Calculated properties

Ba4PNI2 (P2/m)
functional: HSE06
calculated bandgap: 1.8 eV

CoU₂O₆ (P321)
functional: r2SCAN+U
298 K rms displacement ⟨u_c²⟩^(1/2) of cobalt atoms: 0.089 angstrom
rms displacement of Co perpendicular to c at 298 K: 0.071 angstrom
298 K rms displacement ⟨u_c²⟩^(1/2) of uranium atoms: 0.057 angstrom
rms displacement of U perpendicular to c at 298 K: 0.062 angstrom
298 K rms displacement ⟨u_c²⟩^(1/2) of oxygen atoms: 0.090 angstrom
rms displacement of O perpendicular to c at 298 K: 0.088 angstrom

CeVO₄Cl (C2/m), at a temperature of 600 K
functional: r²SCAN
lattice thermal conductivity along the a axis: 1.7 W m⁻¹ K⁻¹
κL,b: 1.3 W m⁻¹ K⁻¹
phonon thermal conductivity parallel to c: 1.9 W m⁻¹ K⁻¹

alpha-BeCl₂, point defect O_Cl
functional: r2SCAN+rVV10 with HSE06 band edges
no. of unpaired electrons for defect charge +1: 0.00
no. of unpaired electrons for defect charge 0: 1
no. of unpaired electrons for defect charge -1: 0.00

fluorite-type PtSn₂, (111) biaxial strain, ε = -0.75%
functional: MS1
density of states N(E) averaged over approximately EF ± 0.2 eV: 0.315 states/eV per atom
⟨vF⟩: 8.976 10⁵ m/s
elastic strain energy: 1.420 meV per atom
average in-plane stress (tensile positive): -1.139 GPa

SrAgZn (P6̄m2)
functional: r²SCAN
Ag 4d electron count per atom (filled states): 9.9
centroid of the occupied Ag 4d PDOS (EF = 0): -5.11 eV
Zn 3d electron count per atom (filled states): 10
centroid of the occupied Zn 3d PDOS (EF = 0): -7.49 eV

IrCoGe4 (P4/mmm), (101) surface, 6.6 Å film
functional: PBEsol
density of states N(E) averaged over approximately EF ± 0.2 eV: 0.552 states/eV per atom

C₁₀H₃Cl₆NO (P2₁)
functional: r2SCAN+rVV10
N 2p electron count per atom (filled states): 3.1
mean energy of the filled nitrogen 2p states measured from the valence band edge: -6.43 eV
Cl 3p electron count per atom (filled states): 5.0
mean energy of the filled chlorine 3p states measured from the valence band edge: -3.87 eV